First-principles data

Compound  Space group  Theory  Single-layer strain on separation from the parent crystal [%]  Interlayer d-spacing of the bulk [Å]  Nearest atom-pair distance across the interlayer gap [Å]
InGe6Te8  R-3, #148  r2SCAN+rVV10  -1.2  5.56  3.74